First-principles data

Calculations on O-site S in ferroelectric orthorhombic HfO2 (4a position (0.13, 0.43, 0.36), optimal growth conditions for forming this defect) with r2SCAN with HSE06 band edges (remark: further charges may be stable) yield a formation energy at the VBM for charge state +4 of -3.63 eV, a formation energy at the VBM for charge state +3 of -1.88 eV, a formation energy at the VBM for charge state +2 of -1.45 eV, a formation energy at the VBM for charge state +1 of 0.64 eV and a formation energy at the VBM for charge state 0 of 2.21 eV.
With r2SCAN+rVV10 with HSE06 band edges, we obtain for F on O's site in Bi2O2Se (space group C2/c) (in the growth that favours it most) a formation energy at the VBM for charge state +1 of -1.00 eV and a formation energy at the VBM for charge state 0 of 0.61 eV.
Calculations on rhombohedral Ba2AsPS6 (space group No. 146) with rVV10 yield a crystal density of 3.551 g/cm3, a mean NN distance of 2.343 Å, a unit cell dimension a of 6.846 Å, a unit-cell edge length c of 19.80 Å and an average nearest-neighbor distance at the 6-coordinate Ba site of 3.395 Å.
With r2SCAN, we obtain for rhombohedral Hf5BN3 (space group No. 160) an enthalpy of formation of -1.4 eV per atom.
Calculations on amorphous Sb30Ge9Se61 with r2SCAN+rVV10 (remark: a learned potential made the glass) yield a volumetric mass density of 4.97 g/cm3.
Calculations on tetragonal PdIrNi2Si2 (space group No. 99) with r2SCAN yield a G of 78.0 GPa, a Young's modulus of 211 GPa, a transverse contraction ratio of 0.35, a crystal density of 10.6 g/cm3, a bulk modulus of 234 GPa and a universal anisotropy index A^U of 1.2.
Calculations on the (100) surface of Si(SeO3)2 (space group P42/m) with r2SCAN+rVV10 yield a surface energy σ of 0.1 J/m^2.
Calculations on Fm-3m HfB12(111) on Fd-3m Ti2C(111) with r2SCAN+rVV10 yield a work of separation per unit area of 8.47 J/m^2 and a d_min (film–substrate) of 2.31 Å.
Calculations on orthorhombic TaSr3P3O (space group No. 62) (for T = 300 K) with r2SCAN+rVV10 yield a lattice thermal conductivity κL of an individual 100 nm crystallite along the a axis of 2.6 W/(m K), a lattice contribution to the thermal conductivity along b within one grain of size 100 nm of 2.8 W/(m K) and a grain-interior phonon thermal conductivity parallel to c at 100 nm grain size of 1.5 W/(m K).
Calculations on K2LiTe2 (space group C2/m) with r2SCAN+rVV10 yield an enthalpy of formation of -1.1 eV per atom.
Calculations on tetragonal Sc2Ba2Sb2P (space group No. 139) with r2SCAN+rVV10 yield a density of states at the Fermi level of 0.81 per eV per atom.
Calculations on tetragonal AgCu3La2Ge4 (space group No. 115) with r2SCAN yield a volume-specific absorption cross-section σ_abs/V of a small sphere in H₂O (400–700 nm) of 16 μm²/μm³ and a volume-specific absorption cross-section σ_abs/V of a small sphere in H₂O (700–1350 nm) of 7.4 μm²/μm³.
With r2SCAN, we obtain for interstitial Cu in Zr8C4O3 (space group C2/m) a binding energy for single-Cu insertion of -1.77 eV, a relaxation volume of one Cu interstitial of 11.1 Å^3 and a total magnetic moment of the cell with one extra Cu atom relative to the pristine cell of 0.00 μB.
Calculations on triclinic C14H22Cu3O16S2 (space group No. 2) with r2SCAN+rVV10 yield a largest sphere-integrated spin magnetisation of 0.70 μB.
With r2SCAN, we obtain for the (100) surface of V4N3 (space group I4/mmm) a surface energy σ of 1.4 J/m^2.
Calculations on Te vacancy in CaTe2 (space group Pa-3) (in the growth that favours it most) with r2SCAN+rVV10 with HSE06 band edges (remark: further charges may be stable) yield an E_form (EF at midgap) of 0.88 eV.